Calculated properties

LiCu3Tc6Te3S8 (space group R-3c, #167) was studied in r2SCAN, where its enthalpy of formation equals -0.59 eV/atom.
Ca2Mn2O2SeS (space group Cm) was studied in r2SCAN, where its magnetic moment equals 0.00 μB/atom.
Within r2SCAN, Sr2LaCoMnO7 (space group Cm, #8) is found to have an average cobalt spin moment with its induced spin polarisation included of 1.8 μ_B and an average manganese spin moment with its induced spin polarisation included of 3.18 μ_B.
Within HSE06, Ra(H2PO2)2 (space group Ccce, #68) is found to have a computed min. direct gap of 6.45 eV, a computed band-gap energy (incl. SOC) of 6.20 eV and a computed minimum vertical band gap in the presence of SOC of 6.44 eV.
BiNiPtO6 (space group P42nm, #102) was studied in r2SCAN+U, where its Ni NQCC (absolute value) equals 3.68 MHz and its highest NQR transition frequency for Ni equals 2.02 MHz.
The (021) surface of MnF5 (space group P21) (ending in F over F, from the bulk band edges) was studied in HSE06 (remark: The electron affinity lies outside the usual range, so it may be wrong), where its conduction band minimum below the vacuum level equals 9.19 eV.
Within r2SCAN, LaIr4Zn8 (space group I4/mmm) is found to have a ⟨V_Bader⟩(La) of 20.0 Å3, a ⟨V_Bader⟩(Ir) of 20.3 Å3 and a ⟨V_Bader⟩(Zn) of 13.1 Å3.
Within r2SCAN, Sr3Pd2Ga9 (space group Immm, #71) is found to have an unscreened free-carrier plasma energy ħω_p of 3.38 eV, a minimum unscreened ħω_p over polarizations of 2.90 eV, a lowest bulk plasmon energy of 13.03 eV, a −Re(ε)/Im(ε) at a wavelength of 633 nm of 0.22, a solar absorptance at zero transmittance of 38 % and a T_vis of a 10 nm film of 22 %.
Ca2Au3Al4Sn (space group P-4m2, #115) was studied in r2SCAN, where its Im ε_inter at ħω = 3 eV equals 13 and its Im ε_inter at ħω = 5 eV equals 4.6.
Within r2SCAN+rVV10, hafnium(III) nitride (HfN) (space group P63/mmc, #194) is found to have a D(E) averaged from about 0.2 eV below to about 0.2 eV above E_F of 0.250 states/eV per atom.
Within r2SCAN, AgAu6Ga (space group Amm2, #38) is found to have a computed electronic band gap of 0.00 eV.
Within r2SCAN with HSE06 band edges, a Ta_Zn center in zinc monoselenide (ZnSe) (in the growth limit that most favours this defect) (remark: further charges may be stable) is found to have a defect formation energy with E_F halfway between the VBM and CBM of 2.01 eV.